Simulation summary

## Cs2NaMo3F12 (R-3m)
r²SCAN+U results
formation energy: -2.91 eV per atom

## CuNiPdSi₃Y₃ (P-6)
TM results
formation energy: -0.76 eV per atom

## Ca₂GaPt₂ (C2/c)
DFT (r2SCAN) results
formation energy: -1.06 eV per atom

## CaCo₂CuF₈ (Cmmm)
r²SCAN+U results
formation energy: -2.66 eV per atom

## Ac₂NaOsSe₆ (Fm-3m)
hybrid DFT (HSE06) results
remark: doubtful: it includes the strain energy of another functional's geometry
formation energy: -0.97 eV per atom

## AsGePSn (R3m)
N12 results
formation energy: 0.12 eV per atom

## Li6MgPd12 (R-3)
r²SCAN+rVV10 results
formation energy: -0.32 eV per atom

## AsErNi (F-43m)
DFT (r2SCAN) results
formation energy: -1.06 eV per atom